Simulation summary

hybrid DFT (HSE06) run on Li5Al3Si2P2 in I-4m2 finished: cell volume = 1595 Å³, number of atoms in the cell = 96
HISS run on HfLi4Hg in C2/m finished: cell volume = 225.4 Å³, number of atoms in the cell = 12, volume per atom = 18.79 Å³
DFT (PBEsol) run on Mg3Pt3Zn2 in Immm finished: cell volume = 240.7 Å³, number of formula units Z = 2
OFR2 run on titanium nitride (TiN) finished: cell volume = 75.04 Å³, number of atoms in the cell = 8
hybrid DFT (HSE06) run on AgZn2BO4 in I-42m finished: cell volume (16 atoms) = 167.4 Å³
DFT (LDA) run on K2Mg2Si2O7 in P-31m finished: cell volume = 142.5 Å³, number of atoms in the cell = 13, volume per atom = 10.96 Å³
DFT (r2SCAN) run on Mn5Co2 in R-3m finished: cell volume (hexagonal axes) = 267.5 Å³, number of atoms in the cell = 21, volume per atom = 12.74 Å³
PET-OMAD-S (machine-learned potential) run on MgSn2 in R-3m finished: cell volume (hexagonal axes) = 242.5 Å³, number of atoms in the cell = 9
DFT (LDA) run on 1T-ZrS2 in P-3m1 finished: cell volume = 62.25 Å³, number of formula units Z = 1, volume per atom = 20.75 Å³
rev-vdW-DF2 run on Pb2Bi2S5 in P-3m1 finished: cell volume = 236.0 Å³, number of atoms in the cell = 9
DFT (r2SCAN) run on CrCoNi14 in Amm2 finished: cell volume (Z = 2) = 342.4 Å³
DFT (PBE) run on rock-salt scandium nitride in Fm-3m finished: cell volume (8 atoms) = 91.81 Å³
DFT (PBEsol) run on SrCd2Sb2 in P-3m1 finished: cell volume (Z = 1) = 148.4 Å³
PET-OMAD-S+D3(BJ) (machine-learned potential) run on Cs2Se3 in Cmc21 finished: cell volume (Z = 4) = 647.7 Å³
vdW-DF-cx run on NaCdBi in F-43m finished: cell volume (12 atoms) = 356.6 Å³, volume per atom = 29.72 Å³
optB86b-vdW run on YSbTe4 in Pccm finished: cell volume = 1428 Å³, number of formula units Z = 8
r2SCAN+rVV10 run on ScSbO4 in P21212 finished: cell volume (12 atoms) = 138.0 Å³
r2SCAN0 run on Dy3TaO7 in C2221 finished: cell volume = 576.0 Å³, number of formula units Z = 4
DFT (r2SCAN) run on In2Ga2Se3S in Pm finished: cell volume = 242.4 Å³, number of formula units Z = 1
DFT (PBEsol) run on SrCaAg in Cmcm finished: cell volume (Z = 4) = 390.5 Å³, volume per atom = 32.54 Å³
DFT (r2SCAN) run on SrCa2NSb in P4/mmm finished: cell volume (5 atoms) = 122.7 Å³, volume per atom = 24.54 Å³
DFT (PBEsol) run on In2GaAlAs4 in Pmm2 finished: cell volume = 203.0 Å³, number of formula units Z = 1
MACE-MPA-0 (machine-learned potential) run on MnVCo6Ga4 in C2/m finished: cell volume (24 atoms) = 287.3 Å³, volume per atom = 11.97 Å³
r2SCAN+rVV10 run on KCu2AsBr6 in R-3 finished: cell volume (hexagonal axes) = 887.1 Å³, number of formula units Z = 3